r2SCAN meta-GGA predicts that Ir2CoFe (space group P2/m, #10) has a total magnetic moment per formula unit of 0.00 μB.
r2SCAN meta-GGA gives CrMo2B2 (space group P4/mbm, #127) a total magnetic moment per formula unit of 0.00 μB.
DFT (PBEsol) gives manganese arsenide (space group P63/mmc, #194) a total magnetic moment per formula unit of 2.46 μB.
r2SCAN+rVV10 gives Hg4Te2SeS (space group I-4, #82) a total magnetic moment per formula unit of 0.00 μB.
r2SCAN meta-GGA gives WMo3Fe8 (space group P3m1) a total magnetic moment per formula unit of 21.29 μB.
r2SCAN meta-GGA gives Co4ThCsGe2P2 (space group P4/mmm, #123) (remark: the magnetic order is undecided) a total magnetic moment per formula unit of 4.65 μB.
r2SCAN meta-GGA gives Pd3Fe2Co (space group Cm) (remark: another spin order may be lower) a total magnetic moment per formula unit of 8.98 μB.
HSE06 hybrid DFT gives FeCuSbAsO6 (space group R3) (remark: another spin order may be lower) a total magnetic moment per formula unit of 3.0 μB.
r2SCAN meta-GGA predicts that beryllium silicate (space group P-1, #2) has a total magnetic moment per formula unit of 0.00 μB.
DFT (PBE) predicts that NbO (space group P-6m2) has a total magnetic moment per formula unit of 0.00 μB.
HSE06+D3 gives AgHgNO3 (space group Cm) a total magnetic moment per formula unit of 0.00 μB.
r2SCAN+rVV10 gives TiTl4S4 (space group P21/c, #14) a total magnetic moment per formula unit of 0.00 μB.
HSE06 hybrid DFT predicts that NbBa2TlO6 (space group Fm-3m, #225) has a total magnetic moment per formula unit of 0.00 μB.
r2SCAN meta-GGA predicts that Zn2Eu2As3 (space group C2/m, #12) has a total magnetic moment per formula unit of 13.95 μB.
r2SCAN+U gives AgCoF3 (space group Imma) a total magnetic moment per formula unit of 0.00 μB.
PBE+U gives MgMnTi2O6 (space group R3) (remark: other calculations of this phase find no net moment) a total magnetic moment per formula unit of 5.0 μB.